VPd2Pt8 (space group C2/m, no. 12) by r2SCAN → incompressibility 243 GPa
Fe6AlGaSi4 (space group I4/mmm, no. 139), uniaxial [001] strain of -1.5% by PBEsol → lowest Γ-point phonon frequency excluding acoustic modes (imaginary reported as negative) 139.6 1/cm
CuF3 (space group R-3c), -1.2% biaxial strain in the (10-10) plane by PET-OMAD-S+D3(BJ) (machine-learned potential) → lowest Γ-point phonon frequency excluding acoustic modes (imaginary reported as negative) 122.8 1/cm
Nb2MoAu (space group Fm-3m, no. 225) by PBEsol → lowest Γ-point phonon frequency excluding acoustic modes (imaginary reported as negative) 124.3 1/cm
junction between Hg0.3125Mg0.6875Se0.25Te0.75 and InxAl1−xSb (x = 0.8125), coherently strained to (110)-oriented Cd0.3125Mg0.6875Te by HSE06+SOC → valence band offset Ev(first layer) − Ev(second layer) -0.927 eV, calculated bandgap of the first layer 1.41 eV, calculated bandgap of the second layer 0.382 eV
NaCuZn2Cl6 (space group C2/c) by r2SCAN+rVV10 → conduction-band effective mass 0.43 mₑ
orthorhombic ScAlO3(100) with a tetragonal AlInAs2(100) [zincblende (110)] overlayer by r2SCAN+rVV10 with HSE06 band edges → valence band offset Ev(film) − Ev(substrate) 4.23 eV, conduction band offset Ec(film) − Ec(substrate) -0.91 eV
Ca2SiO4 (dicalcium silicate) (space group C2/c, no. 15) by r2SCAN → effective mass of electrons at an angle of 13° to the crystallographic a axis 0.51 mₑ, me* along b 0.52 mₑ, conduction-band effective mass at 13° from the normal to the (001) plane 0.57 mₑ
BaPt2Sn2 (space group P4/nmm, no. 129) by r2SCAN → dNN(Pt–Sn) 2.71 Å, dNN(Ba–Pt) 3.55 Å
Li2Mg(SeO3)2 (space group P-3, no. 147) by r2SCAN+SOC → valence-band spin splitting Δv 0.00 meV, linear spin-splitting coefficient for holes 0.00 eV Å, spin splitting ΔCB 0.00 meV, coefficient α of the linear-in-k spin splitting in the conduction band 0.00 eV Å
Cu2AuAsSe4 (space group I-42m, no. 121) by r2SCAN → ρλ product along the least favorable axis 100 ×10⁻¹⁶ Ω m²
BaMnO2Cl (space group Cmcm) by r2SCAN+U → maximum spin moment within an atomic sphere 3.22 μ_B